DFT results

CrB-type AlHf was studied in PBEsol with spin–orbit coupling, where its superconducting gap Δ equals 0.073 meV, its London length λ_L equals 52 nm, its coherence length equals 1000 nm, its γ (with electron-phonon mass enhancement) equals 3.7 mJ/(K² mol of formula units), its spin-summed Fermi-level DOS equals 0.55 per eV per atom and its unscreened plasma energy ħω_pl equals 4.6 eV.
MoN (molybdenum nitride) [P63/mmc] was studied in r²SCAN, where its superconducting gap Δ equals 1.4 meV, its relative variation of the superconducting energy gap Δ equals 57 %, its London length λ_L equals 38 nm, its coherence length equals 61 nm, its γ (with electron-phonon mass enhancement) equals 2.8 mJ/(K² mol of formula units) and its spin-summed Fermi-level DOS equals 0.34 per eV per atom.
Within r²SCAN, Th2Tl intermetallic [I4/mcm] is found to have a superconducting gap Δ of 0.038 meV, a London length λ_L of 70 nm, a coherence length of 1700 nm, a γ (with electron-phonon mass enhancement) of 7.7 mJ/(K² mol of formula units), a spin-summed Fermi-level DOS of 0.75 per eV per atom and an unscreened plasma energy ħω_pl of 3.4 eV.
Within PBEsol with spin–orbit coupling, La2IrPt3Al4 intermetallic [P-4m2] is found to have a superconducting gap Δ of 0.18 meV, a relative variation of the superconducting energy gap Δ of 30 %, a London length λ_L of 70 nm, a coherence length of 290 nm, a γ (with electron-phonon mass enhancement) of 22 mJ/(K² mol of formula units) and a spin-summed Fermi-level DOS of 0.60 per eV per atom.
Within r²SCAN, La2Ni2Zn intermetallic [Immm] is found to have a superconducting gap Δ of 0.54 meV, a relative variation of the superconducting energy gap Δ of 48 %, a London length λ_L of 77 nm, a coherence length of 73 nm, a γ (with electron-phonon mass enhancement) of 17 mJ/(K² mol of formula units) and a spin-summed Fermi-level DOS of 0.82 per eV per atom.
CaPdSi (calcium palladium silicide) [P21/c] was studied in r²SCAN, where its superconducting gap Δ equals 0.19 meV, its relative variation of the superconducting energy gap Δ equals 57 %, its London length λ_L equals 84 nm, its coherence length equals 290 nm, its γ (with electron-phonon mass enhancement) equals 4.1 mJ/(K² mol of formula units) and its spin-summed Fermi-level DOS equals 0.38 per eV per atom.
Sb2Te [Cmcm] was studied in PBEsol with spin–orbit coupling, where its superconducting gap Δ equals 0.69 meV, its relative variation of the superconducting energy gap Δ equals 23 %, its London length λ_L equals 37 nm, its coherence length equals 170 nm, its γ (with electron-phonon mass enhancement) equals 7.4 mJ/(K² mol of formula units) and its spin-summed Fermi-level DOS equals 0.56 per eV per atom.
SrYPt2As2 (strontium yttrium platinum arsenide) [P63/mmc] was studied in r²SCAN, where its superconducting gap Δ equals 0.047 meV, its London length λ_L equals 60 nm, its coherence length equals 2000 nm, its γ (with electron-phonon mass enhancement) equals 6.1 mJ/(K² mol of formula units), its spin-summed Fermi-level DOS equals 0.30 per eV per atom and its unscreened plasma energy ħω_pl equals 3.9 eV.
Within r²SCAN, Mo6AlGe (molybdenum aluminum germanide) [Pm-3] is found to have a superconducting gap Δ of 0.22 meV, a relative variation of the superconducting energy gap Δ of 39 %, a London length λ_L of 47 nm, a coherence length of 350 nm, a γ (with electron-phonon mass enhancement) of 15 mJ/(K² mol of formula units) and a spin-summed Fermi-level DOS of 0.52 per eV per atom.
TaW intermetallic [Pm-3m] was studied in PBEsol with spin–orbit coupling, where its superconducting gap Δ equals 0.028 meV, its London length λ_L equals 29 nm, its coherence length equals 3700 nm, its γ (with electron-phonon mass enhancement) equals 5.5 mJ/(K² mol of formula units), its spin-summed Fermi-level DOS equals 0.85 per eV per atom and its unscreened plasma energy ħω_pl equals 8.0 eV.
Within PBEsol with spin–orbit coupling, WPt2 [Immm] is found to have a superconducting gap Δ of 0.074 meV, a London length λ_L of 41 nm, a coherence length of 1100 nm, a γ (with electron-phonon mass enhancement) of 5.8 mJ/(K² mol of formula units), a spin-summed Fermi-level DOS of 0.58 per eV per atom and an unscreened plasma energy ħω_pl of 5.7 eV.
BaCd2 [Imma] was studied in r²SCAN, where its superconducting gap Δ equals 0.060 meV, its London length λ_L equals 86 nm, its coherence length equals 970 nm, its γ (with electron-phonon mass enhancement) equals 6.0 mJ/(K² mol of formula units), its spin-summed Fermi-level DOS equals 0.57 per eV per atom and its unscreened plasma energy ħω_pl equals 2.8 eV.
Within r²SCAN, ScRhGa5 intermetallic [P4/mmm] is found to have a superconducting gap Δ of 0.027 meV, a London length λ_L of 44 nm, a coherence length of 4600 nm, a γ (with electron-phonon mass enhancement) of 6.0 mJ/(K² mol of formula units), a spin-summed Fermi-level DOS of 0.27 per eV per atom and an unscreened plasma energy ħω_pl of 5.3 eV.
Within r²SCAN, YPdAl [Pnma] is found to have a superconducting gap Δ of 0.019 meV, a London length λ_L of 66 nm, a coherence length of 3600 nm, a γ (with electron-phonon mass enhancement) of 4.4 mJ/(K² mol of formula units), a spin-summed Fermi-level DOS of 0.45 per eV per atom and an unscreened plasma energy ħω_pl of 3.5 eV.
SrRhGa4 intermetallic [Pmma] was studied in r²SCAN, where its superconducting gap Δ equals 0.067 meV, its London length λ_L equals 59 nm, its coherence length equals 1500 nm, its γ (with electron-phonon mass enhancement) equals 5.3 mJ/(K² mol of formula units), its spin-summed Fermi-level DOS equals 0.26 per eV per atom and its unscreened plasma energy ħω_pl equals 4.0 eV.
La5PtSe4 (lanthanum platinum selenide) [I4/mmm] was studied in r²SCAN, where its superconducting gap Δ equals 0.072 meV, its London length λ_L equals 80 nm, its coherence length equals 820 nm, its γ (with electron-phonon mass enhancement) equals 20 mJ/(K² mol of formula units), its spin-summed Fermi-level DOS equals 0.56 per eV per atom and its unscreened plasma energy ħω_pl equals 3.0 eV.